First-principles data

Ag₂SiP₂ (space group I-42d, tetragonal) by HSE06 + spin-orbit coupling -> Seebeck coefficient S_a of the undoped material at 300 K -573 uV/K, Seebeck coefficient S_a of the undoped material at 600 K -335 uV/K, Seebeck coefficient S_a of the undoped material at 900 K -255 uV/K, intrinsic c-axis thermopower at 300 K 816 uV/K, intrinsic c-axis thermopower at 600 K 417 uV/K, intrinsic c-axis thermopower at 900 K 281 uV/K
Mg₃Si₉B₃₆C (space group R3m, rhombohedral) by r²SCAN + spin-orbit coupling (remark: The undoped crystal's own electrons and holes change the coefficient by 10 μV/K or more up to 10¹⁸ per cm³ at 900 K, and the second set's often at heavier doping and lower temperature too. Those values hang on the gap, and on giving electrons and holes the same relaxation time. r2SCAN usually makes a gap too narrow. HSE06 gives these bands a gap of 1.64 eV) -> intrinsic thermopower at 600 K -473 uV/K, intrinsic thermopower at 900 K -353 uV/K
Sr₄SbPO (space group I4mm, tetragonal) by r²SCAN + spin-orbit coupling -> intrinsic thermopower at 900 K -313 uV/K
Au₂SnS₃ (space group Cmc2₁, orthorhombic) by r²SCAN + spin-orbit coupling -> intrinsic thermopower at 900 K -119 uV/K
ThOSe (space group P4/nmm) by r²SCAN + spin-orbit coupling (remark: The undoped crystal's own electrons and holes change the coefficient by 10 μV/K or more up to 10¹⁸ per cm³ at 900 K, and the second set's often at heavier doping and lower temperature too. Those values hang on the gap, and on giving electrons and holes the same relaxation time. r2SCAN usually makes a gap too narrow. HSE06 gives these bands a gap of 1.36 eV) -> Seebeck coefficient S_a of the undoped material at 600 K -104 uV/K, Seebeck coefficient S_a of the undoped material at 900 K -113 uV/K, intrinsic c-axis thermopower at 600 K 134 uV/K, intrinsic c-axis thermopower at 900 K 102 uV/K
YTa3N6 (space group P21/m) by r²SCAN + spin-orbit coupling (remark: The undoped crystal's own electrons and holes change the coefficient by 10 μV/K or more up to 10¹⁹ per cm³ at 900 K, and the second set's often at heavier doping and lower temperature too. Those values hang on the gap, and on giving electrons and holes the same relaxation time. r2SCAN usually makes a gap too narrow. HSE06 gives these bands a gap of 1.29 eV) -> intrinsic thermopower at 600 K -134 uV/K, intrinsic thermopower at 900 K -124 uV/K
CaSn₅Se₆ (space group C2/m, monoclinic) by r²SCAN + spin-orbit coupling (remark: The undoped crystal's own electrons and holes change the coefficient by 10 μV/K or more up to 10¹⁹ per cm³ at 600 K and up to 10¹⁹ at 900 K, and the second set's often at heavier doping and lower temperature too. Those values hang on the gap, and on giving electrons and holes the same relaxation time. r2SCAN usually makes a gap too narrow. HSE06 gives these bands a gap of 0.35 eV) -> intrinsic thermopower at 300 K 20 uV/K, intrinsic thermopower at 600 K 24 uV/K, intrinsic thermopower at 900 K 18 uV/K
BaCaSn (space group Pnma, orthorhombic) by r²SCAN + spin-orbit coupling (remark: The undoped crystal's own electrons and holes change the coefficient by 10 μV/K or more up to 10¹⁹ per cm³ at 600 K and up to 10²⁰ at 900 K, and the second set's often at heavier doping and lower temperature too. Those values, of which some even have their sign reversed, hang on the gap, and on giving electrons and holes the same relaxation time. r2SCAN usually makes a gap too narrow. HSE06 gives these bands a gap of 0.57 eV) -> Seebeck coefficient S_a of the undoped material at 300 K 201 uV/K, Seebeck coefficient S_a of the undoped material at 600 K 59 uV/K, S_b (undoped, 300 K) -471 uV/K, S_b (undoped, 600 K) -271 uV/K, S_b (undoped, 900 K) -195 uV/K
PrAsS (space group Pnma, orthorhombic) by r²SCAN + spin-orbit coupling (remark: The undoped crystal's own electrons and holes change the coefficient by 10 μV/K or more up to 10¹⁸ per cm³ at 300 K, up to 10¹⁹ at 600 K and up to 10²⁰ at 900 K, and the second set's often at heavier doping and lower temperature too. Those values, of which some even have their sign reversed, hang on the gap, and on giving electrons and holes the same relaxation time. r2SCAN usually makes a gap too narrow. In the DFT code and without spin-orbit coupling, HSE06 gives these bands a gap of 0.05 eV) -> Seebeck coefficient S_a of the undoped material at 300 K 58 uV/K, Seebeck coefficient S_a of the undoped material at 600 K -61 uV/K, Seebeck coefficient S_a of the undoped material at 900 K -79 uV/K, S_b (undoped, 300 K) -84 uV/K, S_b (undoped, 600 K) -87 uV/K, S_b (undoped, 900 K) -90 uV/K
ZrS2 (space group P63mc) by HSE06 + spin-orbit coupling -> intrinsic thermopower at 900 K -126 uV/K
Be₂SnSiP₄ (space group I-4, tetragonal) by r²SCAN + spin-orbit coupling -> Seebeck coefficient S_a of the undoped material at 600 K -58 uV/K, Seebeck coefficient S_a of the undoped material at 900 K -13 uV/K, intrinsic c-axis thermopower at 600 K 446 uV/K, intrinsic c-axis thermopower at 900 K 357 uV/K
Mg₂ZnP₂ (space group P3m1, trigonal) by r²SCAN + spin-orbit coupling -> intrinsic thermopower at 900 K -402 uV/K